{"compound": "Ca₃Ag₉Ga₂", "space_group": "Immm, orthorhombic", "method": "r²SCAN", "hyperbolic bandwidth [eV]": 0.00, "absorptive part ε_2 of the interband dielectric function averaged from 800 to 2500 nm": 52}
{"compound": "SrPd₄P₂", "space_group": "Cmmm, orthorhombic", "method": "r²SCAN", "hyperbolic bandwidth [eV]": 0.00, "absorptive part ε_2 of the interband dielectric function averaged from 800 to 2500 nm": 36}
{"compound": "Y2InAl", "space_group": "Amm2", "method": "r²SCAN", "hyperbolic bandwidth [eV]": 0.00, "absorptive part ε_2 of the interband dielectric function averaged from 800 to 2500 nm": 24}
{"compound": "CaIr₄Ga₆", "space_group": "I4̄2m, tetragonal", "method": "r²SCAN", "hyperbolic bandwidth [eV]": 0.00, "absorptive part ε_2 of the interband dielectric function averaged from 800 to 2500 nm": 37}
{"compound": "Y3Mg3RhAl2", "space_group": "P-62m", "method": "r²SCAN", "hyperbolic bandwidth [eV]": 0.00, "absorptive part ε_2 of the interband dielectric function averaged from 800 to 2500 nm": 34}
{"compound": "Au₆Ga₂Sn", "space_group": "C2/m, monoclinic", "method": "r²SCAN", "hyperbolic bandwidth [eV]": 0.00, "absorptive part ε_2 of the interband dielectric function averaged from 800 to 2500 nm": 49}
{"compound": "LaPd₃Al₅", "space_group": "Cmcm, orthorhombic", "method": "r²SCAN", "hyperbolic bandwidth [eV]": 0.00, "absorptive part ε_2 of the interband dielectric function averaged from 800 to 2500 nm": 44}
{"compound": "BaCu₂Zn", "space_group": "R3̄m, rhombohedral", "method": "r²SCAN", "hyperbolic bandwidth [eV]": 0.00, "absorptive part ε_2 of the interband dielectric function averaged from 800 to 2500 nm": 27}
{"compound": "NiIrSe4", "space_group": "P2/m", "method": "r²SCAN+rVV10", "hyperbolic bandwidth [eV]": 0.00, "absorptive part ε_2 of the interband dielectric function averaged from 800 to 2500 nm": 32}
{"compound": "SrPtZn₁₁", "space_group": "C2/m, monoclinic", "method": "r²SCAN", "hyperbolic bandwidth [eV]": 0.00, "absorptive part ε_2 of the interband dielectric function averaged from 800 to 2500 nm": 57}
{"compound": "CaLaY₂", "space_group": "R3̄m, rhombohedral", "method": "r²SCAN", "hyperbolic bandwidth [eV]": 0.00, "absorptive part ε_2 of the interband dielectric function averaged from 800 to 2500 nm": 43}
{"compound": "Sc₂Pt₃Zn₂", "space_group": "C2/m, monoclinic", "method": "r²SCAN", "hyperbolic bandwidth [eV]": 0.00, "absorptive part ε_2 of the interband dielectric function averaged from 800 to 2500 nm": 31}
{"compound": "Sr₂RhZn", "space_group": "Amm2, orthorhombic", "method": "r²SCAN", "hyperbolic bandwidth [eV]": 0.00, "absorptive part ε_2 of the interband dielectric function averaged from 800 to 2500 nm": 24}
{"compound": "PtAs", "space_group": "P3̄m1, trigonal", "method": "r²SCAN", "hyperbolic bandwidth [eV]": 0.00, "absorptive part ε_2 of the interband dielectric function averaged from 800 to 2500 nm": 25}
{"compound": "Ca4Ni2RhC5", "space_group": "C2/m", "method": "r²SCAN", "hyperbolic bandwidth [eV]": 0.19, "absorptive part ε_2 of the interband dielectric function averaged from 800 to 2500 nm": 9.0}
{"compound": "Ni₅GaTe₂", "space_group": "I4/mmm, tetragonal", "method": "r²SCAN+rVV10", "hyperbolic bandwidth [eV]": 0.00, "absorptive part ε_2 of the interband dielectric function averaged from 800 to 2500 nm": 34}